First-principles data

ordered Hf0.5Zr0.5Al2 (space group F-43m, cubic) / GGA-PBEsol / cell volume (24 atoms) 411.2 Å³
Mg3Tm (space group Pm-3m, cubic) / r2SCAN meta-GGA / unit cell volume 98.12 Å³ / number of atoms in the cell 4
MgSc2Zr (space group P4/mmm, tetragonal) / SCAN / cell volume V 94.34 Å³ / number of atoms in the cell 4
barium disilicide (space group R-3m, rhombohedral) / GGA-PBE / cell volume (hexagonal axes) 249.4 Å³ / number of atoms in the cell 9